DFT results

Q: What does MACE-MPA-0 (machine-learned potential) give for Nb2Ta (C2/m, no. 12) (+1.5% [100] uniaxial strain)?
A: The average volume per atom is 18.3 Å^3/atom.

Q: What does r²SCAN give for Na4BeAlSi4O12Cl (I-4, no. 82)?
A: The wavenumber of the most intense infrared band is 974 1/cm, the integrated molar absorption coefficient of the strongest IR band is 4101 km/mol, the sum of infrared (IR) band intensities is 13588 km/mol and the highest polar LO phonon frequency is 1135 1/cm.